DFT results

Q: What does DFT-r2SCAN give for Sr₂O₂F₂ (No. 12)?
A: The gap slope with pressure is 5.3 meV/GPa, the calculated gap slope with log volume is -0.40 eV, the calculated least direct gap slope with log volume is -0.75 eV and the hydrostatic bulk modulus is 76.2 GPa.